First-principles data

GdSCl (#14) by r2SCAN+rVV10 -> total moment μ_tot 0.00 μB per formula unit
YSbS (#139) by r2SCAN+rVV10 -> total magnetic moment 0.00 μB per formula unit
Hf5AgHg2 (#132) by r2SCAN -> total magnetic moment 0.00 μB per formula unit
Rb2Au3In (#51) by PBE -> total spin moment per formula unit 0.00 μB
MnZrSe3 (Fddd) by r2SCAN+rVV10 -> total magnetic moment 0.00 μB/formula unit
Al2UO6 (#162) by r2SCANh -> magnetic moment per formula unit 0.00 μB
Cd8PbGe7P16 (#82) by r2SCANh -> total spin moment 0.00 μB/formula unit
LuBi16Mg7O48 (#69) by r2SCANh -> magnetic moment 0.00 μB per formula unit
TiCr2Ga6 (C222) by WC (remark: another spin order may be lower) -> magnetic moment 4.89 μB/formula unit
Sc5O6 (#12) by r2SCAN -> net moment per formula unit 0.00 μB
LaRhPdSi2 (#119) by r2SCAN -> total magnetic moment per formula unit 0.00 μB
La2MgNiO6 (#12) by r2SCAN+U -> magnetic moment 0.00 μB per formula unit
Mo2CrN (#194) by vdW-DF-cx (remark: another spin order may be lower) -> magnetic moment 0.95 μB/formula unit
Fe3Co2Pt4Ni3 (#10) by HSE06 (remark: another spin order may be lower) -> net moment 18.60 μB/formula unit
Co3Cu (#139) by PBEsol (remark: another spin order may be lower) -> total spin moment 4.99 μB/formula unit
K2Li2Th3P4 (#156) by r2SCAN -> net moment per formula unit 0.00 μB
TiNb3CuGe (#5) by r2SCAN -> net magnetic moment 0.00 μB/formula unit
(ICl3O)(Cl2) (#8) by r2SCAN+D4 -> net magnetic moment 0.00 μB per formula unit
SbSe2 (#36) by r2SCAN+rVV10 -> magnetic moment 0.00 μB/formula unit
LiNi2AlO4 (P4/nmm) by PBE+U -> magnetic moment per formula unit 0.00 μB
KAlSe2 (I4/mcm) by r2SCAN+rVV10 -> magnetic moment 0.00 μB per formula unit
Pr2Rh2Cu (C2/c) by r2SCAN (remark: 4f moments left out) -> magnetic moment 0.00 μB per formula unit
spinel manganese thiochromite by HSEsol -> magnetic moment 11.00 μB/formula unit
TaWMo (#42) by r2SCAN+rVV10 -> net moment per formula unit 0.00 μB
PdGa (#198) by PBE -> net moment 0.00 μB/formula unit
Lu17Al15O48 (P-1) by HSEsol -> net magnetic moment 0.00 μB/formula unit
CsLaF4 (#123) by r2SCAN+rVV10 -> net magnetic moment 0.00 μB/formula unit
Co5Pd (#164) by LDA (VWN) -> magnetic moment 8.46 μB/formula unit
tetragonal scheelite BiVO4 (I41/a) by r2SCAN+D4 -> magnetic moment per formula unit 0.00 μB
Ca2Zn2HfN4 (#12) by r2SCAN -> total moment μ_tot 0.00 μB per formula unit
Y2MgGeO6 (#14) by r2SCAN -> total magnetic moment per formula unit 0.00 μB
SrCa2Au (#62) by r2SCAN -> magnetic moment 0.33 μB/formula unit